Simulation summary

- Ti5Al4 intermetallic in P63/mcm: PBEsol+DMFT Sommerfeld constant 25.470 mJ/(mol K²)
- ordered LiNi2As1.5P0.5 in Amm2: PBEsol+DMFT Sommerfeld constant 7.040 mJ/(mol K²)